## RbInAl2I8 (P-3, #147)
r2SCAN+rVV10 results
n(Rb 4p) per atom summed over filled states: 6.0
band center ε_4p − E_VBM of occupied Rb states: -11.03 eV
n(In 5s) per atom summed over filled states: 2.0
band center ε_5s − E_VBM of occupied In states: -2.55 eV
n(In 5p) per atom summed over filled states: 1.0
n(Al 3p) per atom summed over filled states: 1.8

## SbTeI (C2/m, #12), holes
HSE06+SOC results
thermopower at 600 K for a doping level of 1e+18 cm⁻³: 634 μV/K
thermopower at 600 K for a doping level of 1e+19 cm⁻³: 437 μV/K
thermopower at 600 K for a doping level of 1e+20 cm⁻³: 247 μV/K
thermopower at 600 K for a doping level of 1e+21 cm⁻³: 103 μV/K